Crystal & Space group & Method & Result \\
\hline
Ba$_3$O$_{13}$P$_4$ & P1, no. 1 & DFT (r2SCAN) & average partial charge on barium by Bader partitioning 1.71 e; average partial charge on phosphorus by Bader partitioning 3.86 e; average partial charge on oxygen by Bader partitioning -1.58 e \\
HPSr & P2$_1$/m, no. 11 & DFT (r2SCAN) & average partial charge on strontium by Bader partitioning 1.49 e; average partial charge on phosphorus by Bader partitioning -0.89 e; average partial charge on hydrogen by Bader partitioning -0.60 e \\
radium lead oxide Ra$_4$PbO$_5$ & I4, no. 79 & DFT (r2SCAN) & average partial charge on radium by Bader partitioning 1.53 e; average partial charge on lead by Bader partitioning 1.07 e; average partial charge on oxygen by Bader partitioning -1.44 e \\
sodium tin iodide Na$_2$Sn$_3$I$_8$ & C2/m, no. 12 & r2SCAN+rVV10 & average partial charge on sodium by Bader partitioning 0.86 e; average partial charge on tin by Bader partitioning 0.98 e; average partial charge on iodine by Bader partitioning -0.59 e \\